Within r2SCAN, intermetallic Sc₄RuAl₃ (P4/mmm) is found to have a 1D u_rms(Sc) at 0 K of 0.046 Å, a 1D u_rms(Ru) at 0 K of 0.036 Å and a 1D u_rms(Al) at 0 K of 0.055 Å.
Rb2LiFeF6 (Fm-3m) was studied in r²SCAN+U, where its 1D u_rms(Rb) at 0 K equals 0.047 Å, its 1D u_rms(Li) at 0 K equals 0.110 Å, its 1D u_rms(Fe) at 0 K equals 0.042 Å and its 1D u_rms(F) at 0 K equals 0.065 Å.
B8 BaO was studied in r2SCAN, where its 1D u_rms(Ba) at 0 K equals 0.037 Å and its 1D u_rms(O) at 0 K equals 0.070 Å.
Within r2SCAN, LaIr2B2 (Fddd) is found to have a 1D u_rms(La) at 0 K of 0.037 Å, a 1D u_rms(Ir) at 0 K of 0.027 Å and a 1D u_rms(B) at 0 K of 0.060 Å.
the sodium chromium chloride Na₂CrCl₄ (P2₁/c) was studied in r²SCAN+U, where its 1D u_rms(Na) at 0 K equals 0.079 Å, its 1D u_rms(Cr) at 0 K equals 0.053 Å and its 1D u_rms(Cl) at 0 K equals 0.062 Å.
Within r²SCAN+rVV10, Ca₂(O₂)Br₃ (C2/m) is found to have a 1D u_rms(Ca) at 0 K of 0.058 Å, a 1D u_rms(O) at 0 K of 0.075 Å and a 1D u_rms(Br) at 0 K of 0.051 Å.
Within r²SCAN+rVV10, Ba2HOAt (C2/m) is found to have a 1D u_rms(Ba) at 0 K of 0.041 Å, a 1D u_rms(O) at 0 K of 0.066 Å, a 1D u_rms(H) at 0 K of 0.149 Å and a 1D u_rms(At) at 0 K of 0.043 Å.
Within r²SCAN+rVV10, Sc₃AsTe₃ (P6₃/m) is found to have a 1D u_rms(Sc) at 0 K of 0.048 Å, a 1D u_rms(As) at 0 K of 0.041 Å and a 1D u_rms(Te) at 0 K of 0.039 Å.
Within r2SCAN, the magnesium zinc fluoride MgZn₂F₆ (P3̄1m) is found to have a 1D u_rms(Mg) at 0 K of 0.051 Å, a 1D u_rms(Zn) at 0 K of 0.043 Å and a 1D u_rms(F) at 0 K of 0.060 Å.
Within r2SCAN, the hafnium iron platinum antimonide Hf₂FePtSb₂ (I4̄2d) is found to have a 1D u_rms(Hf) at 0 K of 0.029 Å, a 1D u_rms(Fe) at 0 K of 0.037 Å, a 1D u_rms(Pt) at 0 K of 0.028 Å and a 1D u_rms(Sb) at 0 K of 0.032 Å.
BaGeTeO₆ (P3̄1c) was studied in r2SCAN, where its 1D u_rms(Ba) at 0 K equals 0.038 Å, its 1D u_rms(Ge) at 0 K equals 0.035 Å, its 1D u_rms(Te) at 0 K equals 0.030 Å and its 1D u_rms(O) at 0 K equals 0.055 Å.
Sc₃Se₂S₂ (C2/m) was studied in r2SCAN, where its 1D u_rms(Sc) at 0 K equals 0.047 Å, its 1D u_rms(Se) at 0 K equals 0.041 Å and its 1D u_rms(S) at 0 K equals 0.049 Å.
Within r²SCAN+U, VSF₃ (P2₁/c) is found to have a 1D u_rms(V) at 0 K of 0.044 Å, a 1D u_rms(S) at 0 K of 0.057 Å and a 1D u_rms(F) at 0 K of 0.069 Å.
Ca4AsNSe (I4mm) was studied in r2SCAN, where its 1D u_rms(Ca) at 0 K equals 0.056 Å, its 1D u_rms(As) at 0 K equals 0.045 Å, its 1D u_rms(N) at 0 K equals 0.058 Å and its 1D u_rms(Se) at 0 K equals 0.047 Å.
tellurantimony (Sb₂Te₃) was studied in r²SCAN+rVV10, where its 1D u_rms(Sb) at 0 K equals 0.044 Å and its 1D u_rms(Te) at 0 K equals 0.041 Å.
Within r2SCAN, cubic perovskite SrSiO₃ is found to have a 1D u_rms(Sr) at 0 K of 0.034 Å, a 1D u_rms(Si) at 0 K of 0.040 Å and a 1D u_rms(O) at 0 K of 0.051 Å.
Within r²SCAN+rVV10, MnGe₂Se₄ (R3̄m) is found to have a 1D u_rms(Mn) at 0 K of 0.045 Å, a 1D u_rms(Ge) at 0 K of 0.047 Å and a 1D u_rms(Se) at 0 K of 0.044 Å.
the cadmium zinc selenide CdZn₃Se₄ (P4̄m2) was studied in r²SCAN+rVV10, where its 1D u_rms(Cd) at 0 K equals 0.046 Å, its 1D u_rms(Zn) at 0 K equals 0.049 Å and its 1D u_rms(Se) at 0 K equals 0.043 Å.
the lithium lead oxide Li₂PbO₃ (C2/c) was studied in r2SCAN, where its 1D u_rms(Li) at 0 K equals 0.101 Å, its 1D u_rms(Pb) at 0 K equals 0.029 Å and its 1D u_rms(O) at 0 K equals 0.063 Å.
Within r2SCAN, the iron silicide Fe₅Si (P3̄m1) is found to have a 1D u_rms(Fe) at 0 K of 0.039 Å and a 1D u_rms(Si) at 0 K of 0.051 Å.